P4/mmm FePt(001) on Fd-3m TiW(100) [bcc (100)]; r²SCAN+rVV10; ideal work of separation: 4.63 J m-2; shortest distance across the interface: 2.43 Å; contact potential across the interface: 1.33 eV
AlAs(110)/c-BN(110) stack; r²SCAN+rVV10; ideal work of separation: 0.33 J m-2; shortest distance across the interface: 1.96 Å; interface dipole potential: -0.17 eV